DFT results

Q: What does HSE06 give for In on Hf's site in amorphous HfO2 (remark: this method missed its lab check; a learned potential made the glass)?
A: The 1σ site-to-site variation in the vertical trap level above EV, charge state change 0 to -1 is 0.50 eV, the 1σ site-to-site variation in the vertical trap level above EV, charge state change -2 to -1 is 0.47 eV, the 1σ site-to-site variation in the vertical trap level above EV, charge state change -2 to -3 is 0.27 eV and the 1σ site-to-site variation in the vertical trap level above EV, charge state change -3 to -2 is 0.45 eV.

Task: estimate the HSE06 result for the MnS₂Se₂TiV (201) surface (Cm) (terminated by half a layer of Mn, with S beneath, from the bulk band edges).
Answer: surface EA 4.07 eV

Task: estimate the rVV10 result for BiGeTe₃ (P3̄1m).
Answer: theoretical density 6.28 g cm⁻³, energy above the convex hull of competing phases 18 meV atom⁻¹ and DOS at the Fermi level 0.02 per eV per atom

Task: estimate the r2SCAN result for AgPt2S4 (P2/m).
Answer: stiffness coefficient c46 -7.3 GPa

Task: estimate the r²SCAN shifted to the HSE06 gap result for beta-Cs₂I₄O₁₁.
Answer: E_onset (direct absorption, α = 1/μm) 4.42 eV, calculated onset energy in excess of the band gap Eg 0.09 eV, E_onset (direct absorption, α = 10/μm) 4.63 eV, α_direct at λ = 589 nm 0.00 per μm and limiting efficiency of a 0.5-micrometre-thick solar cell based on the direct absorption spectrum 0.0 %

Task: estimate the RPBE result for the A15 GaMo₃ (100) surface (slab: large).
Answer: DFT (RPBE) adsorption energy for N* -1.35 eV, DFT (RPBE) adsorption energy for O* -1.36 eV and DFT-RPBE ΔΔE_ads(N − O) 0.01 eV

Q: What does r2SCAN give for CuS₂Tm (Pnma) (remark: without LO-TO splitting)?
A: The maximum zone-center phonon frequency (no LO-TO splitting) is 372 cm-1.

Q: What does r2SCAN give for B₂CrW (Amm2)?
A: The shear modulus μ is 208 GPa, the Young's modulus is 504 GPa, the Poisson's ratio is 0.21, the theoretical density is 11.2 g cm⁻³, the bulk modulus is 293 GPa and the universal elastic anisotropy (AU) is 0.10.

Task: estimate the r²SCAN with HSE06 band edges result for Si on Al's site in Ag2Al2SeS3 (C2) (in the growth that favours it most).
Answer: defect formation enthalpy with the Fermi energy at midgap 0.58 eV

Task: estimate the HSE06 result for zinc gallium oxide (ZnGa₂O₄) (Cmcm).
Answer: cell volume per atom 9.5 Å³/atom

Task: estimate the HSE06 result for dirubidium rhodizonate (RbC₃O₃) (C2/m).
Answer: calculated minimum direct energy gap 1.55 eV and calculated Eg (with SOC) 1.55 eV

Task: estimate the SCAN result for chromium diantimonide (CrSb₂) (I4/mcm).
Answer: electronic density of states near the Fermi level (within about 0.4 eV) 0.593 states/eV per atom, spin polarisation near the Fermi level 18.50 % and maximum local spin moment 3.503 Bohr magnetons
In the lab, CrSb2 (phase not stated) shows an ordered moment of 1.94 μB (for Cr, 4 K, neutron diffraction).

Q: What does r2SCAN give for Ca₂Ni₃Si₅ (Ibam)?
A: The ωp is 3.65 eV, the √⟨v_F²⟩ is 4.81 ×10⁵ m/s, the product of resistivity and mean free path is 18.9 ×10⁻¹⁶ Ω m², the lowest plasma frequency ωp is 3.28 eV, the maximum plasma frequency is 3.92 eV and the ρ0λ along the best axis is 17.2 ×10⁻¹⁶ Ω m².

Q: What does PBEsol give for CuLa₂NiSi₄ (Amm2) (+2.4% biaxial strain parallel to (001))?
A: The electronic density of states near the Fermi level (within about 0.2 eV) is 0.305 states/eV per atom, the strain-induced change in total energy is 10.85 meV atom⁻¹ and the direction-averaged in-plane stress σip (positive for tension) is 3.968 GPa.

Task: estimate the r²SCAN+rVV10 result for a neutral W vacancy in Ti2WCo (P4/mmm) (32-atom cell, from the pure elements) (remark: doubtful: it includes the strain energy of another functional's geometry).
Answer: formation energy E_f 2.31 eV

Q: What does r²SCAN+rVV10 give for CuGaOS (P2₁/c)?
A: The magnetic moment is 0.00 μB per atom.

Task: estimate the r²SCAN+U result for TlPbUCl6 (P-31c).
Answer: energy above the hull (EAH) 54 meV atom⁻¹ and theoretical density 4.51 g cm⁻³

Task: estimate the r²SCAN+rVV10 result for MgPS₂Se (C2/m).
Answer: avg. on-site spring constant k of Mg 80 N/m, avg. on-site spring constant k of P 364 N/m, avg. on-site spring constant k of Se 136 N/m and avg. on-site spring constant k of S 153 N/m

Q: What does r2SCAN give for Ta4W3Cr (P4/mmm)?
A: The μ_0M_s is 0.063 T and the DOS spin polarization at EF is -23 %.

Q: What does r2SCAN give for yttrium oxide fluoride (YOF) (Pnma) (at T = 600 K)?
A: The cubic anharmonic force as a percentage of the harmonic force at classical thermal displacements is 20, the four-phonon share of heat-carrying phonon scattering in per cent is 10 and the percentage of lattice thermal conductivity from wave-like tunnelling is 12.

Q: What does rVV10 give for HfNb₂Se₅Te (Cm)?
A: The lowest zone-center optical phonon frequency (negative if imaginary) is 47.16 cm-1.

Task: estimate the r2SCAN result for Y5RuZn4 (P4/mmm).
Answer: ωp 3.89 eV, √⟨v_F²⟩ 4.18 ×10⁵ m/s, product of resistivity and mean free path 14.5 ×10⁻¹⁶ Ω m², lowest plasma frequency ωp 3.57 eV, maximum plasma frequency 4.03 eV and ρ0λ along the best axis 13.6 ×10⁻¹⁶ Ω m²

Q: What does r²SCAN+rVV10 give for Cl₆InRbZn (P3̄1c)?
A: The Rb 4p orbital occupancy per atom is 6.0, the rubidium 4p band centre (filled states only, valence band top at zero) is -8.29 eV, the Zn 3d orbital occupancy per atom is 10, the zinc 3d band centre (filled states only, valence band top at zero) is -4.61 eV, the In 5s orbital occupancy per atom is 0.8 and the indium 5s band centre (filled states only, valence band top at zero) is -5.97 eV.

Task: estimate the r2SCAN result for Ga₂Hf₆Ir (P6̄2m).
Answer: bare Drude plasma energy 3.82 eV, unscreened plasma energy (minimum over polarisation directions) 2.36 eV, energy of the lowest plasmon mode 16.38 eV, opaque-surface solar absorptance α_sol 45 %, light transmittance τv of a 10 nm layer 26 % and hyperbolic bandwidth 0.00 eV